DFT results

FeN3Y2 in Immm, #71 by r2SCANh -> r2SCANh band gap 1.51 eV, minimum direct gap minus fundamental gap from r2SCANh 0.01 eV